Simulation summary

According to PBE+D3(BJ), YTaBr7F (P1) has a D<sub>calc</sub> of 4.451 g/cm^3, an average nearest-neighbour interatomic distance of 2.425 Å, a unit-cell edge length a of 6.441 Å, a cell length b of 6.448 Å, a c-axis lattice parameter of 7.704 Å and a mean radius of the first coordination shell around the fluorine site of 1.997 Å.

At the r2SCAN+U level, FrMnF<sub>3</sub> (#194) shows a D<sub>calc</sub> of 6.14 g/cm^3 and a formation energy ΔE<sub>cp</sub> relative to the most competing phases of -14 meV/atom.

At the r2SCAN level, KNaSO<sub>4</sub> (#82) shows a D<sub>calc</sub> of 2.36 g/cm^3 and an atomization energy per atom of 4.27 eV per atom.

According to r2SCAN, Na5Ca3Mn2Se10 (C2/m) has a D<sub>calc</sub> of 3.93 g/cm^3, a formation energy ΔE<sub>cp</sub> relative to the most competing phases of 82 meV/atom, an atomization energy per atom of 3.48 eV per atom and a density of states at the Fermi energy of 0.35 per eV per atom.

At the r2SCAN+rVV10 level, PbCl<sub>2</sub> (#186) shows a D<sub>calc</sub> of 5.49 g/cm^3, a formation energy ΔE<sub>cp</sub> relative to the most competing phases of 80 meV/atom and an atomization energy per atom of 3.29 eV per atom. Measurements on PbCl2 (Pnma) find a cohesive energy of 191.2 kcal/mol. Measurements on PbCl2 (cotunnite, Pnma) find a density of 5.85 g/cm³.

According to r2SCAN, Ag2CuF4 (C2/m) has a D<sub>calc</sub> of 6.55 g/cm^3 and an atomization energy per atom of 3.31 eV per atom.

At the r2SCAN+rVV10 level, HgNO<sub>2</sub> (#14) shows a D<sub>calc</sub> of 6.38 g/cm^3, a formation energy ΔE<sub>cp</sub> relative to the most competing phases of 147 meV/atom and an atomization energy per atom of 3.04 eV per atom.

According to r2SCAN+rVV10, SrLaHg2As3 (P21/m) has a D<sub>calc</sub> of 7.55 g/cm^3, an atomization energy per atom of 3.28 eV per atom and a density of states at the Fermi energy of 0.02 per eV per atom.

At the r2SCAN level, CrNiRh (#44) shows a D<sub>calc</sub> of 9.53 g/cm^3, a formation energy ΔE<sub>cp</sub> relative to the most competing phases of 64 meV/atom, an atomization energy per atom of 4.56 eV per atom and a density of states at the Fermi energy of 0.88 per eV per atom.

According to r2SCAN, LiV<sub>3</sub>Os<sub>4</sub> (#229) has a D<sub>calc</sub> of 14.52 g/cm^3, an atomization energy per atom of 6.24 eV per atom and a density of states at the Fermi energy of 0.415 per eV per atom.

According to r2SCAN, Ti<sub>2</sub>N<sub>2</sub>S (#194) has a D<sub>calc</sub> of 4.30 g/cm^3 and an atomization energy per atom of 5.99 eV per atom.

At the r2SCAN+rVV10 level, TlCuI<sub>2</sub> (#119) shows a D<sub>calc</sub> of 6.84 g/cm^3, a formation energy ΔE<sub>cp</sub> relative to the most competing phases of 36 meV/atom and an atomization energy per atom of 2.78 eV per atom.

According to r2SCAN+rVV10, BiRhSe (P213) has a D<sub>calc</sub> of 10.32 g/cm^3, a formation energy ΔE<sub>cp</sub> relative to the most competing phases of -110 meV/atom and an atomization energy per atom of 4.19 eV per atom. Experiment gives BiRhSe (P213) a density of 10.47 g/cm³ (pyrite type, 298 K, ordered, X-ray density).

At the r2SCAN level, NaCa<sub>2</sub>ScO<sub>4</sub> (#42) shows a D<sub>calc</sub> of 3.43 g/cm^3 and an atomization energy per atom of 5.69 eV per atom.

According to r2SCAN+rVV10, WOSF (#5) has a D<sub>calc</sub> of 6.38 g/cm^3, a formation energy ΔE<sub>cp</sub> relative to the most competing phases of 79 meV/atom and an atomization energy per atom of 5.72 eV per atom.

According to r2SCAN, AgCuS (#63) has a D<sub>calc</sub> of 5.85 g/cm^3, a formation energy ΔE<sub>cp</sub> relative to the most competing phases of 22 meV/atom and an atomization energy per atom of 3.41 eV per atom. As measured, it has a density of 6.194 g/cm³ (stromeyerite, X-ray density).